jadeite (NaAlSi$_2$O$_6$) in C2/c by PBE -> volume of the unit cell 416.5 Å³, number of atoms in the cell 40
Th$_3$IrIn$_5$ in P-62m by r²SCAN -> volume of the unit cell (9 atoms) 230.9 Å³, volume per atom 25.66 Å³
CaBeAsH in P3m1 by MACE-MPA-0 (machine-learned potential) -> volume of the unit cell (4 atoms) 59.15 Å³
Cu$_3$SbS$_3$ in P2$_1$2$_1$2$_1$ by HSE06 -> volume of the unit cell 558.9 Å³, number of atoms in the cell 28, volume per atom 19.96 Å³
CrAl2Ga2 in Fmmm by HISS -> volume of the unit cell (Z = 4) 347.0 Å³, volume per atom 17.35 Å³
Co5Hg in Cmmm by PBEsol -> volume of the unit cell 142.3 Å³, number of atoms in the cell 12, volume per atom 11.86 Å³
cesium copper tribromide in P6$_3$/mmc by r²SCAN -> volume of the unit cell 307.8 Å³, number of formula units Z 2, volume per atom 30.78 Å³
La$_5$Pb$_2$O$_{12}$ in C2/m by r²SCAN+rVV10 -> volume of the unit cell 619.9 Å³, number of formula units Z 2
Sc3TaPd12 in P4/mmm by r²SCAN -> volume of the unit cell 248.8 Å³, number of atoms in the cell 16
W in Im-3m by r²SCAN -> volume of the unit cell 31.95 Å³, number of atoms in the cell 2, volume per atom 15.98 Å³
antimony selenide in P-3m1 by optB86b-vdW -> volume of the unit cell (Z = 1) 138.8 Å³
Rb$_3$Li$_2$Sn$_9$ in Immm by r²SCAN -> volume of the unit cell (28 atoms) 852.9 Å³
Sr$_4$In$_2$C in I4$_1$/amd by r²SCAN -> volume of the unit cell 898.9 Å³, number of atoms in the cell 28
Be$_2$SiGePSbAs$_2$ in P1 by r²SCAN -> volume of the unit cell 321.1 Å³, number of formula units Z 2
TaAg in P4/nmm by PET-OMAD-S (machine-learned potential) -> volume of the unit cell 68.80 Å³, number of formula units Z 2, volume per atom 17.20 Å³
Zr$_3$Al in Pm-3n by WC -> volume of the unit cell 164.4 Å³, number of atoms in the cell 8
MgZr in P-3m1 by AM05 -> volume of the unit cell 90.45 Å³, number of formula units Z 2
Ir$_4$CuAuZn$_6$ in C2/m by PET-OMAD-S (machine-learned potential) -> volume of the unit cell 324.0 Å³, number of formula units Z 2
cubic europium titanate by vdW-DF-cx -> volume of the unit cell 58.70 Å³, number of atoms in the cell 5, volume per atom 11.74 Å³
lutetium nickel borocarbide in I4/mmm by r²SCAN+D3 -> volume of the unit cell 123.2 Å³, number of atoms in the cell 12
lanthanum hexaboride in Pm-3m by rSCAN -> volume of the unit cell 71.28 Å³, number of atoms in the cell 7
Mn$_3$GeN$_2$ in P6$_3$/mmc by MACE-MPA-0 (machine-learned potential) -> volume of the unit cell (Z = 2) 125.9 Å³
SrSn in Cmcm by r²SCAN -> volume of the unit cell 279.2 Å³, number of formula units Z 4
ScZrAl$_4$ in F-43m by PBEsol -> volume of the unit cell (Z = 4) 420.1 Å³, volume per atom 17.50 Å³
Na$_3$Fe$_6$O$_{10}$ in P1 by r²SCAN+U -> volume of the unit cell 205.6 Å³, number of formula units Z 1
Mg$_2$Cd$_3$STe$_4$ in R3m by PET-OMAD-S (machine-learned potential) -> volume of the unit cell (hexagonal axes, 30 atoms) 949.2 Å³, volume per atom 31.64 Å³
Ag$_2$GaBS$_4$ in I-4 by r²SCANh -> volume of the unit cell 299.8 Å³, number of atoms in the cell 16
In$_5$SbTe$_4$ in I4/mmm by r²SCAN+rVV10 -> volume of the unit cell (Z = 2) 583.6 Å³
Zn$_2$Mn$_2$AsSb in P4mm by PET-OMat-S (machine-learned potential) -> volume of the unit cell (6 atoms) 100.5 Å³, volume per atom 16.75 Å³
Ir$_3$Si in Pm-3m by PBEsol -> volume of the unit cell (4 atoms) 54.50 Å³
VFeSb in P63/mmc by PBEsol -> volume of the unit cell 85.08 Å³, number of formula units Z 2
beta-MgCl2 in P-3m1 by rVV10 -> volume of the unit cell (Z = 1) 67.00 Å³, volume per atom 22.33 Å³